Calculated properties

1. Ga₂AgCuS₃Te (Cm, no. 8): hybrid DFT (HSE06) (remark: doubtful: two programs disagree under PBEsol) volume 22.2 Å³ per atom